DFT results

monoclinic barium palladium sulfide BaPd2S4 (P21/m, no. 11) by r²SCAN → conduction band edge slope dE_c/dT at room temperature with fixed lattice parameters -0.22 meV/K, ZPR_c at fixed lattice constants -37 meV, phonon-induced CBM shift at room temperature in a fixed cell -84 meV
monoclinic Cu2SiSe3 (Cc, no. 9) by r²SCAN → temperature derivative of the valence band maximum energy at room temperature without thermal expansion -0.05 meV/K, zero-point renormalization of the valence band maximum at fixed lattice parameters 8 meV, VBM renormalization at room temperature without thermal expansion -9 meV